Calculated properties

r2SCAN run on IrZn₂ (I4/mmm, no. 139) finished: reflectance at 450 nm = 47 %, reflectance at 550 nm = 48 %, reflectance at 633 nm = 55 %, reflectance at 650 nm = 56 %
r2SCAN run on CaIrPdSn2 (P4/nmm) finished: reflectance at 450 nm = 43 %, reflectance at 550 nm = 56 %, reflectance at 633 nm = 65 %, reflectance at 650 nm = 67 %
r2SCAN run on Ni₄Zn₅ (I4/mmm, no. 139) finished: reflectance at 450 nm = 44 %, reflectance at 550 nm = 52 %, reflectance at 633 nm = 56 %, reflectance at 650 nm = 57 %
r2SCAN run on MgAu2Zn5 (Immm) finished: reflectance at 450 nm = 73 %, reflectance at 550 nm = 76 %, reflectance at 633 nm = 77 %, reflectance at 650 nm = 77 %
r2SCAN run on Zr₂Rh₅Sn (Pbam, no. 55) finished: reflectance at 450 nm = 55 %, reflectance at 550 nm = 56 %, reflectance at 633 nm = 57 %, reflectance at 650 nm = 57 %
r2SCAN run on LaZr2Pt2 (I4/mmm) finished: reflectance at 450 nm = 45 %, reflectance at 550 nm = 56 %, reflectance at 633 nm = 53 %, reflectance at 650 nm = 53 %
r2SCAN run on Y₃Al₂Sn₂ (Immm, no. 71) finished: reflectance at 450 nm = 46 %, reflectance at 550 nm = 52 %, reflectance at 633 nm = 50 %, reflectance at 650 nm = 49 %
r2SCAN run on Mg₃Rh₂AuIn₃ (P-62m, no. 189) finished: reflectance at 450 nm = 47 %, reflectance at 550 nm = 48 %, reflectance at 633 nm = 56 %, reflectance at 650 nm = 57 %
r2SCAN run on DyMoC2 (Pnma) finished: reflectance at 450 nm = 48 %, reflectance at 550 nm = 48 %, reflectance at 633 nm = 50 %, reflectance at 650 nm = 50 %
r2SCAN run on ZrAgAl (Pnma) finished: reflectance at 450 nm = 48 %, reflectance at 550 nm = 50 %, reflectance at 633 nm = 54 %, reflectance at 650 nm = 54 %
r2SCAN run on Pd₇SnSb₂As₂ (I4/mmm, no. 139) finished: reflectance at 450 nm = 64 %, reflectance at 550 nm = 68 %, reflectance at 633 nm = 69 %, reflectance at 650 nm = 69 %
r2SCAN run on Ba₂Ir₂Al₃ (C2/m, no. 12) finished: reflectance at 450 nm = 42 %, reflectance at 550 nm = 48 %, reflectance at 633 nm = 51 %, reflectance at 650 nm = 51 %
r2SCAN run on WMo₂Al₈ (C2/m, no. 12) finished: reflectance at 450 nm = 51 %, reflectance at 550 nm = 51 %, reflectance at 633 nm = 49 %, reflectance at 650 nm = 49 %
r2SCAN run on Nb₆RhGa (Pm-3, no. 200) finished: reflectance at 450 nm = 64 %, reflectance at 550 nm = 65 %, reflectance at 633 nm = 68 %, reflectance at 650 nm = 69 %
r2SCAN run on Sc6Ru5Au (Immm) finished: reflectance at 450 nm = 38 %, reflectance at 550 nm = 46 %, reflectance at 633 nm = 48 %, reflectance at 650 nm = 48 %
r2SCAN run on Hf₄ZnC₂Bi (P-6m2, no. 187) finished: reflectance at 450 nm = 40 %, reflectance at 550 nm = 54 %, reflectance at 633 nm = 59 %, reflectance at 650 nm = 61 %
r2SCAN run on CaAuAl₄ (Cmcm, no. 63) finished: reflectance at 450 nm = 64 %, reflectance at 550 nm = 62 %, reflectance at 633 nm = 61 %, reflectance at 650 nm = 61 %
r2SCAN run on SrIrGe₂Si (I4mm, no. 107) finished: reflectance at 450 nm = 41 %, reflectance at 550 nm = 54 %, reflectance at 633 nm = 64 %, reflectance at 650 nm = 65 %
r2SCAN run on Ca₂LaCu₄Ga₂ (C2/m, no. 12) finished: reflectance at 450 nm = 51 %, reflectance at 550 nm = 61 %, reflectance at 633 nm = 64 %, reflectance at 650 nm = 65 %
r2SCAN run on AgTiS2 (R-3m) finished: reflectance at 450 nm = 23 %, reflectance at 550 nm = 26 %, reflectance at 633 nm = 33 %, reflectance at 650 nm = 34 %
r2SCAN run on AgV₄S₈ (F-43m, no. 216) finished: reflectance at 450 nm = 32 %, reflectance at 550 nm = 25 %, reflectance at 633 nm = 39 %, reflectance at 650 nm = 39 %
r2SCAN run on La₂CuZn₂ (C2/m, no. 12) finished: reflectance at 450 nm = 60 %, reflectance at 550 nm = 64 %, reflectance at 633 nm = 63 %, reflectance at 650 nm = 63 %
r²SCAN+rVV10 run on Zr2AsSe6 (C2/m) finished: reflectance at 450 nm = 33 %, reflectance at 550 nm = 33 %, reflectance at 633 nm = 36 %, reflectance at 650 nm = 39 %
r2SCAN run on Pt₂SnGe₂ (C2/m, no. 12) finished: reflectance at 450 nm = 50 %, reflectance at 550 nm = 52 %, reflectance at 633 nm = 53 %, reflectance at 650 nm = 54 %